DFT results

Compound	Symmetry	Case	Functional	Remark	Result
FeCoGe4	#65	-	r2SCAN	-	calculated VBM–CBM gap 0.00 eV
Cu4AgSn	F-43m	-	r2SCAN	-	bulk modulus B_0 124 GPa
CaLa12Ni6	#204	-	r2SCAN	-	Ca local moment 0.18 μ_B
Sr4Al6O12S	I-43m	at 300 K	r2SCAN	-	phonon frequency below which 50% of the heat is carried 91 cm-1; phonon frequency below which 90% of the heat is carried 463 cm-1
Zr5Si3 on a CdTe(001) substrate	-	-	r2SCAN	-	energy per unit interface area 0.32 J/m^2
ZrNb3C4	#166	-	r2SCAN	-	bulk modulus B_0 291 GPa
(SnO2)0.729(Ga2O3)0.105(ZrO2)0.166 glass	-	-	r2SCAN+rVV10	a learned potential made the glass	mass per unit volume 6.186 g/cm3; E-modulus 124 GPa; average cation CN 5.75; avg. bond length 2.051 angstrom; formation energy E_f -2.07 eV/atom
Pb2InBr5	P21/c	-	r2SCAN shifted to the HSE06 gap+SOC	-	refractive index n_c at 589 nm 2.66; real part of the refractive index for E ∥ b at 589 nm 2.67; refractive index for 589 nm light polarised parallel to the a-axis 2.75
RuNi2Al3	#164	-	PBEsol	-	DOS within ~0.2 eV of E_F 0.510 states/eV per atom
Hf3PtN	#63	-	r2SCAN	-	volume-normalized absorption cross section of a small nanosphere in water (400–700 nm) 18 μm²/μm³; volume-normalized absorption cross section of a small nanosphere in water (700–1350 nm) 5.0 μm²/μm³
YRh8P2	#12	-	r2SCAN	-	450 nm reflectance 61 %; 550 nm reflectance 67 %; 633 nm reflectance 67 %; 650 nm reflectance 67 %
Cu with Al in solid solution	-	-	r2SCAN	-	dγ_SF/dc -4.270 mJ/m² per at.%; γ_SF of the pure metal 51.074 mJ/m²; ΔV per solute atom 2.638 Å^3
Er(NO3)3	P21/c	-	r2SCAN+rVV10	-	bulk modulus B_0 29 GPa
Hg3TeS2	#5	-	HSE06	-	lowest optical phonon frequency at Γ (imaginary shown as negative) 22.91 cm-1
Ba2RhPt3Ga4	#115	-	r2SCAN	-	shear modulus 31.9 GPa; E-modulus 85.8 GPa; Poisson ratio 0.34; crystal density 9.97 g/cm3; bulk modulus −V(∂P/∂V) 90.3 GPa; universal elastic anisotropy index 0.33
BaGa3Si	#107	-	PBEsol	-	formation energy per atom -0.40 eV/atom
ScPd3Al2	#123	-	r2SCAN	-	spectral position of the reflectivity minimum 430 nm; R at the reflectance dip 31 %
(Al2O3)0.437(SiO2)0.413(B2O3)0.151 glass	-	-	r2SCAN+rVV10	a learned potential made the glass	volumetric mass density 2.64 g/cm3
Na2MgSi5O12 pyroxene	-	oxygen monovacancy, 4g (0.32, 0.02, 0.62)	r2SCAN with HSE06 band edges	-	emission linewidth at room temperature for hole capture by the -1 charge state 0.82 eV
HfTiSbAs	P-6m2	-	r2SCAN	-	formation energy per atom -0.88 eV/atom
(103) Na3Sr2TaO6 surface	#70	-	RPBE	-	RPBE-calculated adsorption energy E_ads for CO -0.93 eV; RPBE-calculated adsorption energy E_ads for H2O -0.63 eV; ΔE_CO* − ΔE_H2O* calculated with RPBE -0.30 eV
Hf2Se	#194	-	r2SCAN+rVV10	-	cell volume per atom 20.6 Å^3/atom
cubic Hf3N4	-	-	r2SCAN0	-	second-order elastic constant C33 426 GPa; second-order elastic constant C44 114 GPa; second-order elastic constant C66 114 GPa
tetragonal CsO2	-	-	revTPSS	-	local spin moment on O 0.30 μ_B